Simulation summary

CsBaBr₃ in R3̄ | HSEsol | volume of the conventional unit cell (hexagonal axes, Z = 6) 1425 Å³ | volume per atom 47.51 Å³
CdHg3ZnS5 in R3m | MACE-MPA-0 (machine-learned potential) | volume of the conventional unit cell (hexagonal axes) 766.3 Å³ | number of atoms in the cell 30
K₃PtO₄ in P4/mmm | r2SCAN | volume of the conventional unit cell 141.1 Å³ | number of formula units Z 1
K2Ca4Si8O21 in P-1 | r2SCAN | volume of the conventional unit cell (Z = 1) 480.9 Å³
Ga4P2AsSb in Amm2 | GFN1-xTB (tight binding) | volume of the conventional unit cell (16 atoms) 389.3 Å³
MgSrAu₂Zn₂ in P3̄m1 | SCAN+rVV10 | volume of the conventional unit cell (6 atoms) 121.8 Å³ | volume per atom 20.30 Å³
TiPtSSe3 in P3m1 | rVV10 | volume of the conventional unit cell (6 atoms) 131.5 Å³
V₅RhGa₂ in P4̄m2 | r²SCAN+SOC | volume of the conventional unit cell 106.7 Å³ | number of formula units Z 1
Cs₃Hg₃P₂ in R3̄m | r2SCAN | volume of the conventional unit cell (hexagonal axes) 798.9 Å³ | number of formula units Z 3 | volume per atom 33.29 Å³
BaBi₁₅Ti₁₂O₄₈ in P1 | r2SCAN | volume of the conventional unit cell (Z = 1) 987.2 Å³
NaNO2 in Imm2 | MACE-MPA-0+D3(BJ) (machine-learned potential) | volume of the conventional unit cell 106.6 Å³ | number of formula units Z 2
RhPtCu4 in P4/mmm | PET-OMAD-S (machine-learned potential) | volume of the conventional unit cell (Z = 1) 74.22 Å³
SnS₂ in Fd3̄m | PET-OMat-S+D3(BJ) (machine-learned potential) | volume of the conventional unit cell 1104 Å³ | number of formula units Z 16
YAgTa₂Te₆ in P2₁/m | r²SCAN+rVV10 | volume of the conventional unit cell (Z = 2) 542.4 Å³
InGaS3 in P63/mmc | r2SCAN | volume of the conventional unit cell 211.6 Å³ | number of formula units Z 2
TiRhAgAl in I4̄m2 | r²SCAN-L | volume of the conventional unit cell (8 atoms) 123.4 Å³ | volume per atom 15.42 Å³